Simulation summary

PBEsol+U+V (U and V by linear response) predicts that MnCr2O6 [P-1, No. 2] (element: Cr) has an E_g (PBEsol+U+V) of 0.99 eV.